Calculated properties

PaAg$_2$Cs$_2$Te$_4$ in C222, no. 21 by derived from the RPA on the spins' coupling (on r2SCAN+U's orbitals) (remark: too small to rank the orders) → RPA energy of the ferromagnetic state relative to the most stable antiparallel order 0.0 meV per magnetic atom